DFT results

RhBi2 in C2/m; r2SCAN+rVV10; worst-axis ρ0λ 21.9 ×10⁻¹⁶ Ω m²
GaTi5S8 in C2/m; r2SCAN; worst-axis ρ0λ 115 ×10⁻¹⁶ Ω m²
Ba12PdAu6 in R-3; r2SCAN; worst-axis ρ0λ 55.6 ×10⁻¹⁶ Ω m²
TiSn in Pnma; r2SCAN; worst-axis ρ0λ 56.2 ×10⁻¹⁶ Ω m²